1. Zr₂Te (Pnma), T = 300 K: DFT (r2SCAN) median mean free path of heat-carrying phonons 41 nm, median v_g (heat carriers) 2.4 km/s, κ-weighted median phonon relaxation time 16 ps